Computed values

* cubic K4YNp3O12 (Im-3m): r²SCAN E_hull 8 meV per atom, cohesive energy Ec 5.72 eV per atom, volumetric mass density 6.15 g/cm^3, formation energy with SOC -3.027 eV per atom
* triclinic C17H16Cl2FePdS2 (P-1): r2SCAN+rVV10 E_hull 202 meV per atom, cohesive energy Ec 4.83 eV per atom, volumetric mass density 2.04 g/cm^3
* trigonal TlBiNiCl6 (P312): r2SCAN+U+rVV10 E_hull 53 meV per atom, volumetric mass density 4.33 g/cm^3, formation energy with SOC -1.015 eV per atom
* monoclinic Na2PtRh2Se6 (C2/m): r²SCAN E_hull 11 meV per atom, cohesive energy Ec 3.81 eV per atom, volumetric mass density 6.21 g/cm^3, formation energy with SOC -0.731 eV per atom
* rhombohedral LaAu3F12 (R-3c): r²SCAN E_hull 0.0 meV per atom, cohesive energy Ec 3.57 eV per atom, volumetric mass density 5.98 g/cm^3, formation energy with SOC -2.043 eV per atom
* monoclinic KNaNpO3 (P21/m): r2SCAN+U E_hull 69 meV per atom, volumetric mass density 5.83 g/cm^3
* tetragonal Ag2CuF4 (I4/mmm): r2SCAN+U E_hull 57 meV per atom, volumetric mass density 6.11 g/cm^3
* triclinic C19H14O3 (P-1): r2SCAN+rVV10 E_hull 196 meV per atom, cohesive energy Ec 5.36 eV per atom, volumetric mass density 1.41 g/cm^3
* trigonal SrCrReO6 (P312): r2SCAN+U E_hull 43 meV per atom, volumetric mass density 5.77 g/cm^3, formation energy with SOC -2.395 eV per atom
* triclinic NH4OsCl6 (P-1): r2SCAN+rVV10 E_hull 0.0 meV per atom, cohesive energy Ec 3.28 eV per atom, volumetric mass density 3.45 g/cm^3, formation energy with SOC -0.731 eV per atom
* tetragonal Cs2AuBr7 (I4/mmm): r2SCAN+rVV10 E_hull 2 meV per atom, cohesive energy Ec 2.55 eV per atom, volumetric mass density 4.74 g/cm^3, formation energy with SOC -0.979 eV per atom
* monoclinic Ba2YCoO5 (P21): r2SCAN+U E_hull 77 meV per atom, volumetric mass density 5.65 g/cm^3